Simulation summary

crystal; space group; method; result
B₂NbW; Amm2, no. 38; r²SCAN; "ratio of the second-greatest to the greatest of the three principal plasma energies 0.97; share of sunlight that a flat surface absorbs 39 %; transmittance of daylight through a film 10 nm thick 25 %; plasmonic quality −ε1/ε2 at 633 nm 0.06; reflectance at 633 nm 54 %; contrast of the reflectance between polarisations at 633 nm 14 points"
Mg₃SrZn₂; P6/mmm, no. 191; r²SCAN; "ratio of the second-greatest to the greatest of the three principal plasma energies 0.79; share of sunlight that a flat surface absorbs 24 %; transmittance of daylight through a film 10 nm thick 33 %; plasmonic quality −ε1/ε2 at 350 nm 1.54; reflectance at 350 nm 71 %; contrast of the reflectance between polarisations at 350 nm 6 points"